Calculations on Y₃Au₂ on InAlAs₂ (001) with r²SCAN yield an interface energy of -0.93 J/m².